Computed values

Formula  Space group  Functional  Result
TlCdPCl6  P312  MACE-MPA-0 (machine-learned potential)  formation energy -0.9 eV per atom
Ga₃Cr₄Y₂N₃  C2/c  r2SCAN  electron effective mass 1.20 electron masses